When electrons in AgInTe2 (space group P-4m2) is calculated with r²SCAN + SOC (remark: The undoped crystal's own electrons and holes change the coefficient by 10 μV/K or more up to 10¹⁸ per cm³ at 600 K and up to 10¹⁹ at 900 K, and the second set's often at heavier doping and lower temperature too. Those values hang on the gap, and on giving electrons and holes the same relaxation time. r2SCAN usually makes a gap too narrow. HSE06 gives these bands a gap of 0.45 eV), the thermoelectric power at 300 K and a carrier density of 1e+18 cm⁻³ is -118 μV K⁻¹, the thermoelectric power at 300 K and a carrier density of 1e+19 cm⁻³ is -64 μV K⁻¹ and the thermoelectric power at 300 K and a carrier density of 1e+20 cm⁻³ is -51 μV K⁻¹.
When electron carriers in Ga2GeTe (space group I-42d, tetragonal) is calculated with HSE06 + SOC, the thermoelectric power at 300 K and a carrier density of 1e+18 cm⁻³ is -226 μV K⁻¹, the thermoelectric power at 300 K and a carrier density of 1e+19 cm⁻³ is -179 μV K⁻¹, the thermoelectric power at 300 K and a carrier density of 1e+20 cm⁻³ is -88 μV K⁻¹ and the thermoelectric power at 300 K and a carrier density of 1e+21 cm⁻³ is -38 μV K⁻¹.